Simulation summary

According to r2SCAN, AlCr4Mo (F-43m, cubic) has a Poisson's ratio (Hill) of 0.306, a longitudinal acoustic velocity (polycrystalline average) of 7.266 km s⁻¹, a vt (polycrystal) of 3.839 km s⁻¹ and a θD from the mean sound velocity of 548.2 K.

According to BEEF-vdW, KRbSe (F-43m, cubic) has a Poisson's ratio (Hill) of 0.288, a longitudinal acoustic velocity (polycrystalline average) of 2.997 km s⁻¹, a vt (polycrystal) of 1.635 km s⁻¹ and a θD from the mean sound velocity of 154.9 K.

According to SG4, AlBa2PSn (P21/m, monoclinic) has a Poisson's ratio (Hill) of 0.240, a longitudinal acoustic velocity (polycrystalline average) of 3.055 km s⁻¹, a vt (polycrystal) of 1.787 km s⁻¹ and a θD from the mean sound velocity of 183.2 K.

At the vdW-DF-cx level, Ga2SSe2 (R3m, rhombohedral) shows a Poisson's ratio (Hill) of 0.308.

At the vdW-DF2 level, Co6MoTi (Fm-3m, cubic) shows a Poisson's ratio (Hill) of 0.261, a longitudinal acoustic velocity (polycrystalline average) of 6.496 km s⁻¹, a vt (polycrystal) of 3.693 km s⁻¹ and a θD from the mean sound velocity of 531.3 K.